DFT results

* tetragonal HgBeS₂ (I4̄2d), S on the Hg site (S(Hg)): DD-RSH-CAM (-/2-) level relative to the valence band maximum 2.27 eV, (-/2-) level's depth below the conduction band minimum 0.58 eV
* orthorhombic Y₃RuZn₂ (Cmmm): r²SCAN elastic tensor component C11 132 GPa, elastic tensor component C12 48.9 GPa, elastic tensor component C13 56.5 GPa, elastic tensor component C22 137 GPa, elastic tensor component C23 57.4 GPa, elastic tensor component C33 106 GPa